DFT results

Au1 La1 Zn2 (space group Amm2) was studied in DFT (r2SCAN), where its volume per atom equals 21 A^3/atom.
Au1 Be3 Rh2 (space group P4/mmm) was studied in DFT (r2SCAN), where its E<sub>form</sub> equals -0.6 eV per atom.